r2SCAN with HSE06 band edges run on Si, As_i finished: charge-state transition level (+1/0) referenced to the VBM = 0.47 eV, charge-state transition level (+1/0) under the CBM = 0.67 eV, charge-state transition level (0/-1) referenced to the VBM = 0.89 eV, charge-state transition level (0/-1) under the CBM = 0.26 eV
r2SCAN with spin–orbit coupling run on Rb3Sc(OH)6 (R-3c) finished: r2SCAN+SOC band gap = 4.39 eV